## LuYAl2O6 in Pmn2_1, No. 31, point defect Cu_i
r2SCAN, against HSE06's band edges results
donor energy level below the bottom of the conduction band: 1.75 eV
EA − EV: 6.10 eV
depth ΔE of the deepest defect level from the closer of Ec and Ev: 1.75 eV

## AgIn2AsS2 in I-4m2, interstitial Al
a hydrogen-like model (on r2SCAN+rVV10's band mass) results
remark: a hydrogen-like estimate
donor energy level below the bottom of the conduction band: 0.01 eV
depth ΔE of the deepest defect level from the closer of Ec and Ev: 0.09 eV

## 2H-silicon carbide, point defect Pt_Si
r2SCAN, against HSE06's band edges results
donor energy level below the bottom of the conduction band: 1.92 eV
EA − EV: 1.93 eV
depth ΔE of the deepest defect level from the closer of Ec and Ev: 1.25 eV

## CuHg2AlSe4 in I-4, No. 82, point defect N_i
r2SCAN, against HSE06's band edges results
donor energy level below the bottom of the conduction band: 0.32 eV
depth ΔE of the deepest defect level from the closer of Ec and Ev: 0.32 eV

## Ag2CdSiS4 in Pmn2_1, No. 31, point defect Cu_Ag
r2SCAN, against HSE06's band edges results
donor energy level below the bottom of the conduction band: 2.00 eV
depth ΔE of the deepest defect level from the closer of Ec and Ev: 0.20 eV
defect emission peak energy: 1.78 eV
classical capture barrier height in the configuration coordinate diagram: 3.65 eV

## RuSeS in P213, Rh on Ru's site
a hydrogen-like model (on r2SCAN's band mass) results
remark: a hydrogen-like estimate
donor energy level below the bottom of the conduction band: 0.01 eV
depth ΔE of the deepest defect level from the closer of Ec and Ev: 0.01 eV

## YCuMg3S5 in Pnnm, No. 58, point defect V_Cu
r2SCAN, against HSE06's band edges results
donor energy level below the bottom of the conduction band: 2.33 eV
EA − EV: 0.17 eV
depth ΔE of the deepest defect level from the closer of Ec and Ev: 0.17 eV